Computed values

the study of adsorption in BEEF-vdW (on RPBE's structures) run on Mg-Pt-Sn compound MgPt4Sn7 [P-43m], (111) facet, slab: large finished: BEEF-vdW ensemble uncertainty in the O adsorption energy = 0.60 eV, BEEF-vdW ensemble spread in ΔE_ads(CO) = 0.14 eV, BEEF-vdW error estimate for the adsorption energy of O relative to that of CO = 0.68 eV